Calculated properties

According to r²SCAN, NdRuSi (P4/nmm) has an energy above hull (E$_{hull}$) of 0.0 meV/atom, a DOS at the Fermi level of 0.69 per eV per atom, a γ$_{band}$ of 4.89 mJ/(mol K²) and a crystal density of 7.34 g cm⁻³.
According to r²SCAN, BaBiClO$_{2}$ (Cmcm) has a vibrational entropy S$_{vib}$ at T = 50 K of 23.5 J/(mol K), a vibrational entropy S$_{vib}$ at T = 100 K of 62.0 J/(mol K), a vibrational entropy S$_{vib}$ at T = 200 K of 120.5 J/(mol K), a vibrational entropy S$_{vib}$ at T = 298 K of 162.5 J/(mol K), a vibrational entropy S$_{vib}$ at T = 600 K of 243.5 J/(mol K) and a vibrational entropy S$_{vib}$ at T = 1000 K of 306.0 J/(mol K).
According to PBEsol+DMFT, Co$_{2}$MnRu$_{3}$ (Amm2) has an electronic specific heat coefficient of 23.640 mJ/(mol K²).
According to PBEsol+DMFT, Ta2RuSi2 (P4/mbm) has an electronic specific heat coefficient of 1.495 mJ/(mol K²).
According to r²SCAN, Tb2CuGe4O12 (P-1) has a vibrational entropy S$_{vib}$ at T = 50 K of 30 J/(mol K), a vibrational entropy S$_{vib}$ at T = 100 K of 104 J/(mol K), a vibrational entropy S$_{vib}$ at T = 200 K of 256 J/(mol K), a vibrational entropy S$_{vib}$ at T = 298 K of 382 J/(mol K), a vibrational entropy S$_{vib}$ at T = 600 K of 659 J/(mol K) and a vibrational entropy S$_{vib}$ at T = 1000 K of 885 J/(mol K).
According to PBEsol+DMFT, LaZrNi2Ge2 (P-3m1) has an electronic specific heat coefficient of 10.626 mJ/(mol K²).
According to r²SCAN+rVV10, Mn$_{2}$Na$_{2}$PaSe$_{6}$ (C2/m) has an energy above hull (E$_{hull}$) of 20 meV/atom, an energy of cohesion of 4.16 eV atom⁻¹, a DOS at the Fermi level of 0.18 per eV per atom, a γ$_{band}$ of 4.6 mJ/(mol K²), a crystal density of 5.29 g cm⁻³ and a spin-orbit-corrected formation energy per atom of -1.236 eV atom⁻¹.
According to PBEsol+DMFT, AgCrZr$_{2}$ (P4/mmm) ((001) in-plane biaxial strain of -1%) has an electronic specific heat coefficient of 12.752 mJ/(mol K²).
At the PET-MAD, harmonic, on a structure that the potential relaxed and DFT didn't level, Se$_{5}$Sn$_{3}$ (C2/m) shows an edge ratio ν$_{high}$/ν$_{low}$ of the lowest-lying vibrational band gap predicted by an ML potential (1 for a gapless spectrum) of 1, a vibrational zero-point energy calculated with a machine learning force field of 23.7 meV/atom and a MLIP vibrational entropy S$_{vib}$ at 298 K of 327.2 J/(mol K).
At the r²SCAN level, Bi$_{3}$In$_{12}$Zn (P4/mmm) shows an energy above hull (E$_{hull}$) of 90 meV/atom, an energy of cohesion of 2.26 eV atom⁻¹, a DOS at the Fermi level of 0.43 per eV per atom, a γ$_{band}$ of 16.3 mJ/(mol K²), a crystal density of 7.88 g cm⁻³ and a spin-orbit-corrected formation energy per atom of 0.057 eV atom⁻¹.
According to r²SCAN+rVV10, amorphous La58Sr42 oxide (remark: a learned potential made the glass) has a S$_{vib}$(300 K) of 3.42 k_B per atom and a ZPE of 44.6 meV/atom.
According to PBEsol+DMFT, Al$_{3}$CuTi$_{2}$W$_{10}$ (Fmm2) ((001) in-plane biaxial strain of +3%) has an electronic specific heat coefficient of 29.66 mJ/(mol K²).